First-principles data

## AgBO2 (C2/m)
r2SCAN results
unit cell volume: 196.2 Å³
number of atoms in the cell: 16